Computed values

[r²SCAN] Mg3Pt4Ga4 in #71: energy above hull (E_hull) = 70 meV atom⁻¹, E_coh = 4.26 eV atom⁻¹, electronic density of states at the Fermi level N(EF) = 0.37 per eV per atom, bare Sommerfeld coefficient = 9.5 mJ/(mol K²), ρ = 10.19 g/cc, DFT+SOC formation energy = -0.673 eV atom⁻¹